[r²SCAN] Ba₄MnRuO₈ (Cmmm), Mn 2p core level, reference: ferromagnetic MnP, in space group 62: initial-state component of the XPS chemical shift = 0.08 eV
[r²SCAN] LaY₃In₄ (Pmma), La 3d core level, reference: fcc lanthanum, in space group 225: initial-state component of the XPS chemical shift = 0.01 eV
[r²SCAN] La₃Pt₄Zn₄ (Immm), La 3d core level, reference: fcc lanthanum, in space group 225: initial-state component of the XPS chemical shift = -0.39 eV